Simulation summary

Q: What does r2SCAN give for TaCo4Ga3 (I4/mmm, no. 139)?
A: The cell volume V is 196.8 Å³, the number of formula units Z is 2 and the volume per atom is 12.30 Å³.